| Formula | Method | Result |
|---|---|---|
| CaMg₂Sb₂(0001) grown on trigonal SiO₂(101̄1), lattice match 3 | r2SCAN+rVV10 | shortest nearest-neighbour distance across the interface 1.84 Å |
| Hf₃AlN(021) grown on AgAlS₂(101) | r2SCAN+rVV10 | shortest nearest-neighbour distance across the interface 2.50 Å; interface dipole Δ 0.04 eV |
| IrO₂(101) grown on Bi₂TeO₆(110) | r2SCAN+rVV10 | shortest nearest-neighbour distance across the interface 1.98 Å; interface dipole Δ 0.829 eV |
| Hf₅Si₃(101̄0) grown on Gd₃NbO₇(100) | r2SCAN+rVV10 | shortest nearest-neighbour distance across the interface 2.13 Å; interface dipole Δ 2.70 eV |
| MoP(101̄1) grown on CdO(100), lattice match 2 | r2SCAN+rVV10 | shortest nearest-neighbour distance across the interface 2.14 Å; interface dipole Δ 0.528 eV |
| TiGe₂(010) grown on hexagonal BN(0001) | r2SCAN+rVV10 | shortest nearest-neighbour distance across the interface 3.40 Å; interface dipole Δ 0.41 eV |
| Ti₂O₃(112̄0) grown on CaO(100) | r2SCAN+rVV10 | shortest nearest-neighbour distance across the interface 1.93 Å; interface dipole Δ 2.46 eV |
| NiGe(011) grown on Bi₂O₂Se(112) | r2SCAN+rVV10 | shortest nearest-neighbour distance across the interface 1.85 Å |
| PtSi(011) grown on Sr₃SiO₅(100) | r2SCAN+rVV10 | shortest nearest-neighbour distance across the interface 1.74 Å; interface dipole Δ 4.03 eV |
| V₃Si(110) grown on ZnSe(110) | r2SCAN+rVV10 | shortest nearest-neighbour distance across the interface 2.38 Å; interface dipole Δ -0.44 eV |
| Au(110) grown on TlAsS₂(001), lattice match 2 | r2SCAN+rVV10 | shortest nearest-neighbour distance across the interface 2.43 Å; interface dipole Δ 1.07 eV |
| Pd(100) grown on MgTe₂(100) | r2SCAN+rVV10 | shortest nearest-neighbour distance across the interface 2.50 Å; interface dipole Δ 0.21 eV |
| TiN(100) grown on Rb₂Te(111) | r2SCAN+rVV10 | shortest nearest-neighbour distance across the interface 3.04 Å; interface dipole Δ 1.52 eV |
| trigonal GeO₂(101̄1) grown on trigonal SiO₂(011̄1) | r2SCAN+rVV10 | shortest nearest-neighbour distance across the interface 1.62 Å |
| AlB2-type YSi₂(101̄1) grown on SnO₂(100) | r2SCAN+rVV10 | shortest nearest-neighbour distance across the interface 1.65 Å; interface dipole Δ -1.91 eV |
| P-3m1 NiTe2(0001) on P-3c1 Mg4Ta2O9(0001) | r2SCAN+rVV10 | shortest nearest-neighbour distance across the interface 2.98 Å; interface dipole Δ 0.16 eV |